Y2SiP4O15 [P21212, orthorhombic], p-type conduction by HSE06+SOC -> thermopower S with 1e+18 carriers/cm³ at 900 K 785 μV/K, thermopower S with 1e+19 carriers/cm³ at 900 K 587 μV/K, thermopower S with 1e+20 carriers/cm³ at 900 K 389 μV/K, thermopower S with 1e+21 carriers/cm³ at 900 K 194 μV/K
Mo3As2P [R32, rhombohedral] by DFT-r2SCAN -> bulk modulus 206 GPa
FeCoSb4O12 [Cmmm, orthorhombic] by r2SCAN+U -> per-atom electron population of the occupied Co(3d) states 7.2, occupied Co 3d band center relative to the valence band maximum -3.27 eV, per-atom electron population of the occupied Fe(3d) states 6.1, occupied Fe 3d band center relative to the valence band maximum -3.11 eV, per-atom electron population of the occupied Sb(5s) states 0.7, occupied Sb 5s band center relative to the valence band maximum -10.17 eV
Pd2ScSb [Fm-3m, cubic] by DFT-r2SCAN -> magnetic moment 0.00 μB per atom